Simulation summary

Calculations on CH2N2 in Fdd2 with PBEsol, harmonic yield an edge ratio ν_high/ν_low of the lowest-frequency vibrational band gap calculated with PBEsol (1 if no gap opens) of 1.13, a ZPE (PBEsol) of 216.5 meV atom⁻¹, a vibrational contribution to the entropy at T = 298 K from DFT-PBEsol of 22.5 J/(mol K) and a vibrational heat capacity at 298 K from PBEsol harmonic phonon calculations of 39.5 J/(mol K).
Calculations on Sn4Zr5 in P6_3/mcm with a learned potential, quasi-harmonic to first order, at constant pressure, on a structure that the potential relaxed and DFT didn't yield a heat capacity at constant pressure at 300 K by a learned potential of 217.8 J/(mol K).
Calculations on B6HfTi2 in R-3m with GGA-PBEsol yield a mean coefficient of linear thermal expansion at room temperature of 4.714 ppm/K, a Grüneisen γ(300 K) of 1.316, an isobaric heat capacity at room temperature of 136.08 J/(mol K) and a third-law entropy at 298.15 K of 96.75 J/(mol K).
With a learned potential, harmonic, at constant volume, on a structure that the potential relaxed and DFT didn't, we obtain for AsCsSr in P4/nmm (element: Sr) a constant-volume heat capacity CV at 298 K (MLIP, harmonic approximation) of 73.2 J/(mol K).
Calculations on Hg3Te4Zn in P-43m with GGA-PBEsol yield a Grüneisen γ(300 K) of 0.678, an isobaric heat capacity at room temperature of 195.84 J/(mol K) and a third-law entropy at 298.15 K of 400.72 J/(mol K).
With a learned potential, harmonic, at constant volume, on a structure that the potential relaxed and DFT didn't, we obtain for AgAsLi2Se4 in I-42m a constant-volume heat capacity CV at 298 K (MLIP, harmonic approximation) of 180.8 J/(mol K).
With self-consistent phonons (a learned potential corrected by r2SCAN, on DFT's structure as the potential relaxed it when warm), we obtain for BaAg2Te2 in Pnma (temperature: 600) a static ω_min in the supercell (SCPH, r2SCAN-corrected ML potential, T = 600 K) of 16 cm^-1, a static-limit frequency of the lowest-lying mode that doubles the unit cell, from SCPH at 600 K with a machine-learned potential corrected to the r2SCAN level of 16 cm^-1, a static frequency of the lowest-lying zone-centre optic mode at 600 K by SCPH with an interatomic potential corrected to the r2SCAN level of 19 cm^-1, an anharmonicity score σ^A at 600 K from SCPH using an r2SCAN-corrected MLIP of 0.51, a vibrational free energy F_vib at T = 600 K (SCPH, r²SCAN-corrected ML potential) of -268.2 meV atom⁻¹ and a vibrational entropy at 600 K from SCPH with an r2SCAN-corrected machine-learning potential of 339.5 J/(mol K).
With r2SCAN, harmonic, at constant volume, we obtain for GeLi2MgO4 in C2/m a harmonic phonon specific heat Cph at 298 K using the r2SCAN functional of 143.2 J/(mol K).